Q: What does r2SCAN+rVV10 give for SnTiSSe$_3$ [Pm]?
A: The density of states within about 0.2 eV of the Fermi level is 0.213 states/eV per atom, the shear modulus (Hill average) is 17.36 GPa, the Young's modulus (Hill average) is 44.07 GPa and the Poisson's ratio (Hill average) is 0.270.

Q: What does r²SCAN give for In$_{28}$Ga$_3$O$_{45}$(BO$_3$) [P1] (without spin polarization)?
A: The density is 6.85 g/cm³ and the cohesive energy is 4.57 eV/atom.

Task: estimate the HSE06 result for NaCa$_5$O$_6$ [C2/m].
Answer: theoretical gap of one spin 6.19 eV

Task: estimate the PBEsol result for an YNpSb$_2$(110) slab [P4/mmm] (slab thickness = 6.1 Å).
Answer: density of states within about 0.2 eV of the Fermi level 2.008 states/eV per atom, spin polarisation near the Fermi level 96.96 % and largest spin moment on one atom 3.682 μB

Task: estimate the Boltzmann equation in r2SCAN+U, with W's mass set to 58.7 result for NiWO$_4$ [P2/c] (temperature: 300, mass of: W, mass: 58.7) (remark: without scattering by spins).
Answer: lattice thermal conductivity along b at 300 K by the Boltzmann equation in r2SCAN+U, with one element's mass changed 8.43 W/(m K) and lattice thermal conductivity along c at 300 K by the Boltzmann equation in r2SCAN+U, with one element's mass changed 14.32 W/(m K)

Task: estimate the DD-RSH-CAM result for V$_{Se}$ in TbErAg$_2$Se$_4$ [Cmm2] (site multiplicity 4, Wyckoff letter e, coordinates 0 0.3 0.28) (remark: further charges may be stable; 4f levels left out).
Answer: transition level above valence band (+2/0) 0.97 eV and transition level below conduction band (+2/0) 1.09 eV

Q: What does r²SCAN give for Bi$_2$B$_8$O$_{15}$ [P$\bar{1}$]?
A: The mean Bader basin volume (Bi) is 20.6 Å³, the mean Bader basin volume (B) is 1.5 Å³ and the mean Bader basin volume (O) is 15.7 Å³.

Task: estimate the r²SCAN result for BaPdZrS$_3$ [P2$_1$/m].
Answer: shear modulus 25.7 GPa, Young's modulus 68.0 GPa, Poisson ratio 0.32, density 5.33 g/cm³, hydrostatic bulk modulus 59.3 GPa and universal anisotropy index 3.4

Task: estimate the r²SCAN result for Y4Nb2Zn3C3 [C2/c].
Answer: plasma frequency 1.41 eV, rms Fermi velocity 1.74 ×10⁵ m/s, resistivity times mean free path 47.0 ×10⁻¹⁶ Ω m², lowest plasma frequency 1.37 eV, highest plasma frequency 1.46 eV and resistivity times mean free path along best axis 43.1 ×10⁻¹⁶ Ω m²

Q: What does r2SCAN+rVV10 give for La$_3$ScO [Pm$\bar{3}$m]?
A: The colour CIELAB (L*) is 87, the colour CIELAB (a*) is 0.00, the colour CIELAB (b*) is 3 and the colour CIELAB (C*) is 3.

Task: estimate the RPBE result for an In$_3$SbTe$_2$(010) slab [Immm].
Answer: surface energy 0.1 J/m2

Task: estimate the r²SCAN result for TaNiB$_3$ [Cmcm].
Answer: quadrupole coupling size (Ni) 19.2 MHz and highest NQR line (Ni) 9.82 MHz